First-principles data

Calculations on double perovskite ReLuSr2O6 with r²SCAN yield a unit cell volume of 270.2 Å³ and a number of atoms in the cell of 20.
Calculations on TaCo3B2 (space group P6/mmm) with PET-OMat-S (machine-learned potential) yield a unit cell volume (Z = 1) of 59.14 Å³.
With r²SCAN, we obtain for Mo6NaTe8 (space group R-3, rhombohedral) a unit cell volume (hexagonal axes) of 1150 Å³ and a number of formula units Z of 3.
Calculations on hexagonal lanthanum oxysulfide (space group P-3m1, trigonal) with SevenNet-0 (machine-learned potential) yield a unit cell volume (Z = 1) of 99.59 Å³.
Calculations on Sn5SSe4 (space group C2/m) with LDA yield a unit cell volume (20 atoms) of 502.3 Å³ and a volume per atom of 25.12 Å³.
With r²SCAN, we obtain for Si2CN4 (space group Aea2, orthorhombic) a unit cell volume (28 atoms) of 368.2 Å³.
With SCAN+rVV10, we obtain for InSbSe (space group Pm, monoclinic) a unit cell volume (Z = 2) of 199.5 Å³.
Calculations on ordered SrZr0.5Ti0.5O3 (space group Amm2, orthorhombic) with PBEsol yield a unit cell volume of 266.6 Å³ and a number of atoms in the cell of 20.